{"compound": "4H-SiC with a TiZrO₄ overlayer", "method": "r2SCAN with hybrid band edges", "remark": "a learned potential made the glass; this method failed a lab check: barrier for electrons", "conduction band offset Ec(TiZrO₄) − Ec(4H-SiC) [eV]": -0.161}
{"compound": "Ti(0001) on ZrO2(210) (polar orthorhombic hafnia structure)", "method": "r2SCAN+rVV10 with HSE06 band edges", "barrier height ΦBn [eV]": 1.21}
{"compound": "Al(111) on YOF(0001) (rhombohedral oxyfluoride structure)", "method": "r2SCAN+rVV10 with HSE06 band edges", "barrier height ΦBn [eV]": 2.07}
{"compound": "HfB₂/BeTe(110) interface", "method": "r2SCAN with HSE06 band edges", "remark": "this method failed a lab check: a barrier's change between two contacts on one III–V crystal; this method failed a lab check: a barrier's change between two nitrides or other such compounds on Si or Ge", "barrier height ΦBn [eV]": 1.70, "barrier height ΦBp [eV]": 0.712}
{"compound": "Ti₂AlN(0001) deposited on tetragonal ZrO₂(001)", "method": "r2SCAN+rVV10 with HSE06 band edges", "remark": "this method failed a lab check: a barrier's change between two metals on one substrate", "barrier height ΦBn [eV]": 0.66, "barrier height ΦBp [eV]": 5.03}
{"compound": "TaNi₂/AlGaAs₂(001) interface", "method": "r2SCAN with HSE06 band edges", "remark": "this method failed its lab check", "barrier height ΦBn [eV]": 0.94, "barrier height ΦBp [eV]": 0.80}
{"compound": "P4/mmm TiAlN2(001) [rock salt (100)] on P21/c As2S3(010)", "method": "r2SCAN+rVV10 with HSE06 band edges", "remark": "this method failed a lab check: a barrier's change between two metals on one substrate", "barrier height ΦBn [eV]": 1.36, "barrier height ΦBp [eV]": 1.34}
{"compound": "Ni₃B(001) deposited on Ba₂ZrS₄(001)", "method": "r2SCAN+rVV10 with HSE06 band edges", "remark": "this method failed a lab check: a barrier's change between two metals on one substrate", "barrier height ΦBn [eV]": -0.67, "barrier height ΦBp [eV]": 2.03}
{"compound": "Sn_Si substitutional defect at the Si(111)/C49-TiSi₂(131) interface", "system": "1.3×10¹⁴ cm⁻²", "method": "HSE06 hybrid DFT", "remark": "a nearly equal site gives another shift; an idealized interface; the same calculation in r2SCAN failed its lab check", "electron barrier height [eV]": 0.68, "SBH for holes [eV]": 0.47}
{"compound": "Fm-3m Co2FeAl(111) on P-3m1 ZrSe2(0001)", "method": "r2SCAN+rVV10 with HSE06 band edges", "remark": "this method failed a lab check: a barrier's change between two metals on one substrate", "barrier height ΦBn [eV]": 0.17, "barrier height ΦBp [eV]": 0.68}
{"compound": "Cd/InGaAs₂(110) interface", "method": "r2SCAN with HSE06 band edges", "remark": "this method failed a lab check: a barrier's change between two contacts on one III–V crystal; this method failed a lab check: a barrier's change between two nitrides or other such compounds on Si or Ge", "barrier height ΦBn [eV]": 0.114, "barrier height ΦBp [eV]": 0.405}
{"compound": "LaTe/Si(110) interface", "method": "r2SCAN with HSE06 band edges", "remark": "this method failed its lab check", "barrier height ΦBn [eV]": 0.56, "barrier height ΦBp [eV]": 0.55}